{"formula": "ordered Sr1.5Ca1.5Au2(011) slab", "sg": "No. 38", "case": "Au termination above Sr and, on the other side, Ca termination above Au and Sr", "xc": "r²SCAN", "mean surface energy γ [J m-2]": 0.57, "mean tensile surface stress averaged over in-plane directions [N/m]": 0.6}
{"formula": "Er2NiAs2(0001) slab", "sg": "No. 194", "case": "NiAs termination above Er and, on the other side, Er termination above As", "xc": "r²SCAN", "mean surface energy γ [J m-2]": 2.04, "mean tensile surface stress averaged over in-plane directions [N/m]": 2.1}